DFT results

Within PBEsol, Ru7Pd (space group No. 229) is found to have a density of states within about 0.2 eV of the Fermi energy of 1.964 states/eV per atom.
Within r2SCAN, Hf3Si2 (space group No. 127) (-1% biaxial strain parallel to (001)) is found to have a density of states within about 0.2 eV of the Fermi energy of 0.610 states/eV per atom, an energy relative to the unstrained structure of 3.509 meV atom⁻¹ and a mean in-plane stress σ∥ (positive = tensile) of -3.210 GPa.
Within r2SCAN+rVV10, Mo5Cu (space group C2/m) is found to have a density of states within about 0.2 eV of the Fermi energy of 0.692 states/eV per atom.
Within AM05, palladium metaarsenate (space group No. 162) (-0.5% biaxial strain parallel to (10-10)) is found to have a density of states within about 0.2 eV of the Fermi energy of 0.442 states/eV per atom.
Within r2SCAN, In2Pb (space group No. 12) is found to have a density of states within about 0.2 eV of the Fermi energy of 0.426 states/eV per atom.
CaAg6Ge2 (space group P4/mmm) (-1% biaxial strain in the (001) plane) was studied in r2SCAN, where its density of states within about 0.2 eV of the Fermi energy equals 0.280 states/eV per atom, its energy relative to the unstrained structure equals 1.185 meV atom⁻¹ and its mean in-plane stress σ∥ (positive = tensile) equals -0.853 GPa.
a WMoGe4(010) slab (space group No. 65) (thickness t = 16.4 Å) was studied in vdW-DF3-opt2, where its density of states within about 0.2 eV of the Fermi energy equals 0.577 states/eV per atom.
Ni2Pd4Ge3 (space group No. 38) was studied in PBEsol, where its density of states within about 0.2 eV of the Fermi energy equals 0.320 states/eV per atom.
Hf4N5 (space group No. 12) was studied in r2SCAN, where its density of states within about 0.2 eV of the Fermi energy equals 0.171 states/eV per atom.
a ScPd2Cu(100) slab (space group No. 139) (thickness t = 6.0 Å) was studied in r2SCAN (remark: doubtful), where its density of states within about 0.2 eV of the Fermi energy equals 0.432 states/eV per atom.
Within LDA, PtAu (space group No. 166) is found to have a density of states within about 0.2 eV of the Fermi energy of 0.575 states/eV per atom and an average Fermi velocity of 6.578 10⁵ m/s.
La6MnZnN2 (space group No. 139) (-2.4% biaxial strain parallel to (110)) was studied in PBEsol, where its density of states within about 0.2 eV of the Fermi energy equals 0.937 states/eV per atom, its degree of spin polarisation around EF equals -7.19 %, its maximum site-projected spin moment equals 3.630 Bohr magnetons, its energy relative to the unstrained structure equals 8.673 meV atom⁻¹ and its mean in-plane stress σ∥ (positive = tensile) equals -2.634 GPa.